First-principles data

With r²SCAN, we obtain for NbPO5 (P42/m) a density of 4.56 g cm⁻³, an E_hull (compound itself excluded from the hull) of 259 meV per atom and a cohesion energy of 5.85 eV per atom.